Calculated properties

Compound & Symmetry & System & Functional & Remark & Result \\
\hline
In$_2$Te$_3$ & I4$_1$md & point defect Mg$_{In}$ & DD-RSH-CAM & further charges may be stable & (+/−) defect level above the top of the valence band 0.33 eV; (+/−) defect level below the bottom of the conduction band 1.98 eV \\
PbGe$_2$Si$_5$ & Pmm2 & +2.4% uniaxial strain along [001] & GFN1-xTB (tight binding) & - & strain energy 2.059 meV atom⁻¹; uniaxial stress (+ tensile, − compressive) 0.417 GPa \\